Calculated properties

stibioclaudetite (SbAsO3) [P21/c] by r2SCAN+rVV10 with HSE06 band edges => p-type Fermi-level pinning energy relative to the valence band maximum 0.93 eV
cubic ordered ZnTe0.75Se0.25 [P-43m, #215] by r2SCAN+rVV10 with HSE06 band edges => p-type Fermi-level pinning energy relative to the valence band maximum -0.56 eV, depth of the n-type pinning level below E_C 0.19 eV